[r2SCAN] RuNi₄Al₅ in P4/mmm, Ga_Al (site 3 of 3), sublattice concentration 1/20: substitutional energy = 0.6 eV
[r²SCAN+U] 6H-BaFeO3 in P63/mmc: Ba 5p orbital occupancy per atom = 5.9, centroid of the occupied Ba 5p PDOS (EF = 0) = -10.89 eV, Fe 3d orbital occupancy per atom = 5.7, centroid of the occupied Fe 3d PDOS (EF = 0) = -6.23 eV, O 2p orbital occupancy per atom = 5.1, centroid of the occupied O 2p PDOS (EF = 0) = -2.79 eV